First-principles data

When tetragonal Sr2MnRh3As4 (#115) is calculated with r2SCAN, the energy above the hull (EAH) is 76 meV per atom, the cohesion energy is 4.29 eV atom⁻¹, the N(E_F) is 0.54 per eV per atom, the Sommerfeld parameter γ from the bare DOS at E_F is 12.8 mJ/(mol K²) and the density ρ is 7.25 g/cc.
When orthorhombic SrCo2Si2 (#63) is calculated with r2SCAN, the energy above the hull (EAH) is 75 meV per atom, the cohesion energy is 4.50 eV atom⁻¹, the N(E_F) is 0.09 per eV per atom, the Sommerfeld parameter γ from the bare DOS at E_F is 1.00 mJ/(mol K²) and the density ρ is 4.74 g/cc.
When orthorhombic HfZr2RhAu2Al3 (#38) is calculated with r2SCAN, the energy above the hull (EAH) is 0.0 meV per atom, the cohesion energy is 5.35 eV atom⁻¹, the N(E_F) is 0.42 per eV per atom, the Sommerfeld parameter γ from the bare DOS at E_F is 8.91 mJ/(mol K²), the density ρ is 9.65 g/cc and the formation energy with SOC is -0.844 eV atom⁻¹.
When orthorhombic Ba5In4Te4S7 (#44) is calculated with r2SCAN+rVV10, the lattice vibrational entropy at 50 K is 144 J/(mol K), the lattice vibrational entropy at 100 K is 346 J/(mol K), the lattice vibrational entropy at 200 K is 628 J/(mol K), the lattice vibrational entropy at 298 K is 814 J/(mol K), the lattice vibrational entropy at 600 K is 1154 J/(mol K) and the lattice vibrational entropy at 1000 K is 1406 J/(mol K).
We ran r2SCAN on orthorhombic Mg3RhIn (#63) and found that its energy above the hull (EAH) is 0.0 meV per atom, its cohesion energy is 2.97 eV atom⁻¹, its N(E_F) is 0.32 per eV per atom, its Sommerfeld parameter γ from the bare DOS at E_F is 3.80 mJ/(mol K²) and its density ρ is 4.95 g/cc.
We ran PBEsol+DMFT on trigonal Ta2NbWC2 (#156) and found that its Sommerfeld coefficient is 5.166 mJ/(mol K²).
We ran r2SCAN on Mg2GaSbO6 (R3) and found that its constant-volume heat capacity at 50 K is 13 J/(mol K), its constant-volume heat capacity at 100 K is 54 J/(mol K), its constant-volume heat capacity at 200 K is 136 J/(mol K), its constant-volume heat capacity at 298 K is 182 J/(mol K), its constant-volume heat capacity at 600 K is 229 J/(mol K) and its constant-volume heat capacity at 1000 K is 242 J/(mol K).
When amorphous C35Si35B30 (2.308 g/cc) is calculated with r2SCAN+rVV10 (remark: a learned potential made the glass), the S_vib(300 K) is 1.30 k_B per atom and the zero point energy E_ZP is 103 meV per atom.